Calculations on CdMgZnSSe2 [#9] with TASK yield an electron effective mass m* of 0.23 m0.

With AMSET (on r²SCAN's bands), we obtain for Ag2InGaO4 [R-3m] (wavelength: 355, thickness: 2000, diameter: 80, bias: 5, gap: HSE06, bands: semilocal) a μn (photodiode) of 213.2 cm² V⁻¹ s⁻¹ and a hole mobility in the photodiode of 22.7 cm² V⁻¹ s⁻¹.

Calculations on LaNiRhP2 [#129] with r²SCAN yield an E_form of -1.16 eV/atom.

Calculations on RbCr3S5 [#12] (calculated at 300 K) with r²SCAN yield a frequency below which phonons contribute 50% of κL of 85 cm-1 and a frequency below which phonons contribute 90% of κL of 186 cm-1.

Calculations on Ag2F3 [#167] with r²SCAN yield a real dielectric function ε1(633 nm) of 0.49 and an ε2 at 633 nm of 1.3.

With r²SCAN, we obtain for YIn4GaN6 [#12] a calculated electronic band gap of 0.49 eV.

Calculations on SrLaAu2P2 [#164] (under uniaxial strain of -3.6% in the [11-20] direction) with r²SCAN yield a D(E) averaged from about 0.2 eV below to about 0.2 eV above EF of 0.334 states/eV per atom, a strain energy of 12.94 meV per atom and a σ (uniaxial, tension positive) of -5.029 GPa.

With r²SCAN, we obtain for Ag2ScAlO4 [#164] a root-mean-square displacement of Ag along one axis at 0 K of 0.040 angstrom, a root-mean-square displacement of Sc along one axis at 0 K of 0.041 angstrom, a root-mean-square displacement of Al along one axis at 0 K of 0.046 angstrom and a root-mean-square displacement of O along one axis at 0 K of 0.052 angstrom.